DFT results

crystal & symmetry & case & theory & remark & result \\
\hline
Al3 Ba5 F19 & I4/m & - & r²SCAN & - & first-neighbor distance r(Al–F) 1.78 Å; first-neighbor distance r(Ba–F) 2.49 Å; closest F–F contact distance 2.49 Å \\
Co1 Gd4 I5 & P-1 & - & r²SCAN+rVV10 & - & density of states at the Fermi level 0.13 per eV per atom \\
InP3/4H-SiC (0001) interface & - & - & r²SCAN with HSE06 band edges & this method failed its lab check & Schottky barrier height for electrons 0.93 eV; Schottky barrier height for holes 2.20 eV \\
Heusler Co2VAl & - & - & r²SCAN & - & cell volume per atom 11.7 Å³ per atom \\
O8 Pa1 Sr6 & Fm-3m & - & HSE & - & theoretical bandgap 1.15 eV \\
(110)-oriented Cu2 Ga1 Mn1 surface & Fm-3m & slab thickness = 8.3 Å & GGA-PBEsol & doubtful & spin polarisation near the Fermi level -20.67 % \\
gadolinium orthothiophosphate & I41/acd & - & r²SCAN & - & energy above hull (E_hull) 0.0 meV/atom; crystal binding energy relative to isolated atoms 4.42 eV atom⁻¹; crystallographic density Dx 3.75 g/cm^3 \\
Mg1 N1 Sc3 & Pm & - & r²SCAN & - & bare plasma frequency ωpl 2.12 eV; square root of the mean-square Fermi velocity 2.30 ×10⁵ m/s; ρλ 26.7 ×10⁻¹⁶ Ω m²; lowest free-carrier plasma energy 1.40 eV; maximum plasma energy ħω_p 2.57 eV; resistivity × MFP along the best axis 19.4 ×10⁻¹⁶ Ω m² \\
Ba2 Ga1 Ir2 Mg1 & Ibam & - & r²SCAN & - & average Bader volume per Ba atom 29.2 Å3; average Bader volume per Mg atom 6.4 Å3; average Bader volume per Ir atom 36.1 Å3; average Bader volume per Ga atom 14.6 Å3 \\
Co7 Ir1 Ni2 & C2/m & - & r²SCAN+SOC & - & spin part of the magnetisation 1.58 T \\
Fe2 Y6 Zn1 & Immm & - & r²SCAN & - & yttrium 4d density of states at the Fermi energy per eV per yttrium atom 0.82; iron 3d density of states at the Fermi energy per eV per iron atom 0.55; zinc 3d density of states at the Fermi energy per eV per zinc atom 0.014 \\
Li2TlSbO4 & I-42m & - & MACE-MPA-0 (machine-learned potential) & - & polycrystalline shear modulus in the Voigt-Reuss-Hill approximation 14.03 GPa; Hill-averaged Young's modulus 38.72 GPa; elastic stiffness constant C11 91.14 GPa; elastic stiffness constant C12 50.99 GPa; elastic stiffness constant C13 39.59 GPa; elastic stiffness constant C33 59.79 GPa \\
Li3Y3ZrO8 & C222 & - & r²SCAN & - & formation energy per atom -3.27 eV atom⁻¹ \\
Sr2Mg15Zn2 & R-3m & - & r²SCAN & - & C11 62.4 GPa; C12 26.3 GPa; C13 14.7 GPa; C33 79.2 GPa; C44 21.2 GPa; C14 -1.0 GPa \\
AsOF3 & P1 & - & r²SCAN+rVV10 & - & bulk modulus 21 GPa \\
γ-brass Ir2Zn11 & - & pair of Ir_Zn and Zn_Ir antisite defects, charge: 0 & r²SCAN & - & antisite pair formation energy (nearby sites) 0.19 eV \\
Rh1 Si1 Ti1 & Pnma & - & r²SCAN & - & ħω_p,a 2.3 eV; b-axis plasma energy 2.8 eV; plasma energy along the c axis 3.1 eV \\
Se in place of Ge at the interface of GaAs on Ge(001) & - & 1.55×10¹⁴ per cm² & HSE & - & E(Ge site, interior of Ge) − E(main interface site) 0.50 eV; site energy when replacing a host atom in the second germanium atomic layer, with the main interface site taken as zero 0.00 eV \\
C14H14CdCl2N2O4 & P-1 & - & r²SCAN+rVV10 & - & C11 21.5 GPa; C12 10.7 GPa; C13 14.0 GPa; C22 25.9 GPa; C23 24.1 GPa; C33 54.2 GPa \\
C2 V1 Zr1 & R-3m & - & r²SCAN & - & formation energy per atom -0.66 eV atom⁻¹ \\
boron thiophosphate & I222 & Si_B & r²SCAN+rVV10 with HSE06 band edges & - & spectral width of the emission at room temperature (h⁺ capture, initial q = 0) 0.62 eV \\
Cu2 Pd1 Sr1 & Pmmn & - & r²SCAN & - & bare plasma frequency ωpl 4.32 eV; square root of the mean-square Fermi velocity 6.43 ×10⁵ m/s; ρλ 18.2 ×10⁻¹⁶ Ω m²; lowest free-carrier plasma energy 2.84 eV; maximum plasma energy ħω_p 5.60 eV; resistivity × MFP along the best axis 11.9 ×10⁻¹⁶ Ω m² \\
Fe1 Sb1 Tc1 Ti1 & F-43m & - & r²SCAN+SOC & - & SO split-off energy 0.006 eV; spin-orbit-induced spin splitting in the valence band 0.00 meV; conduction-band spin splitting 0.00 meV \\
Ga2 Ge1 N4 Zn1 & Pmn21 & temperature: 300 & HSE & - & lattice thermal conductivity (LTC) along the highest-LTC direction, HSE06-BTE, 300 K 95.47 W m⁻¹ K⁻¹; κL,avg (300 K, isotopically pure, BTE, HSE06) 101.21 W m⁻¹ K⁻¹; relative contribution of four-phonon processes to the scattering of heat-carrying modes at room temperature, from the Boltzmann transport equation with HSE06 3.5 %; Λ50 at room temperature (phonon BTE, HSE06) 595.5 nm; lattice thermal conductivity along the a axis at room temperature from the Boltzmann transport equation with HSE06 90.14 W m⁻¹ K⁻¹; HSE06-BTE κl ∥ b at room temperature 92.51 W m⁻¹ K⁻¹ \\